{"formula": "rhombohedral Pb3Ta2O8", "sg": "R-3m, #166", "xc": "r2SCAN", "unit cell volume (hexagonal axes) [Å³]": 632.0, "number of formula units Z": 3}
{"formula": "B1 SrTe", "xc": "PBEsol", "unit cell volume (8 atoms) [Å³]": 288.6}
{"formula": "cubic Ni3Rh", "sg": "Pm-3m, #221", "xc": "HSE06", "unit cell volume [Å³]": 47.71, "number of atoms in the cell": 4}
{"formula": "tetragonal CdMg4SSe4", "sg": "I-4m2, #119", "xc": "r2SCAN", "unit cell volume (20 atoms) [Å³]": 520.2}
{"formula": "triclinic C6H6FeN3O2S", "sg": "P-1, #2", "xc": "r2SCAN+rVV10", "unit cell volume [Å³]": 411.9, "number of formula units Z": 2, "volume per atom [Å³]": 10.84}
{"formula": "PtNiSi2", "sg": "Pmn21", "xc": "PET-OMat-S (machine-learned potential)", "unit cell volume (8 atoms) [Å³]": 110.6, "volume per atom [Å³]": 13.82}
{"formula": "BaTiS3", "sg": "P3m1", "xc": "LAK", "unit cell volume [Å³]": 122.8, "number of atoms in the cell": 5}
{"formula": "rock-salt AgCl", "sg": "Fm-3m", "xc": "r2SCAN", "unit cell volume (8 atoms) [Å³]": 170.6}
{"formula": "rhombohedral Ca2Ge3O8", "sg": "R-3m, #166", "xc": "HSE06", "unit cell volume (hexagonal axes) [Å³]": 454.7, "number of atoms in the cell": 39}
{"formula": "orthorhombic Ti2VBr6", "sg": "Pnn2, #34", "xc": "r2SCAN+rVV10", "unit cell volume [Å³]": 456.7, "number of atoms in the cell": 18, "volume per atom [Å³]": 25.37}
{"formula": "trigonal Si2GeSn", "sg": "P3m1, #156", "xc": "PBE", "unit cell volume [Å³]": 98.86, "number of atoms in the cell": 4, "volume per atom [Å³]": 24.71}
{"formula": "Bi2InNbO7", "sg": "Imma", "xc": "r2SCAN", "unit cell volume [Å³]": 605.4, "number of formula units Z": 4}